Task: estimate the r²SCAN+rVV10 result for Sr6CuSb2 (space group P-62m, No. 189) (remark: metallic, and in good metals electrons carry most of the heat).
Answer: B/G 1.59, longitudinal elastic wave velocity (vl) 3.53 km s⁻¹, vt 2.06 km s⁻¹, average speed of sound 2.29 km s⁻¹, θD 206 K and minimum lattice thermal conductivity 0.39 W/(m·K)